hexagonal Zn₆Mg₂Ca in #191
functional: DFT-r2SCAN
calcium electric field gradient (Vzz): 0.58 ×10²¹ V/m²
Ca quadrupolar asymmetry parameter ηQ: 0.00
magnitude of the Ca quadrupole coupling constant: 0.576 MHz
highest zero-field quadrupole resonance frequency of the Ca nuclei: 0.123 MHz
magnesium electric field gradient (Vzz): -0.18 ×10²¹ V/m²
Mg quadrupolar asymmetry parameter ηQ: 0.00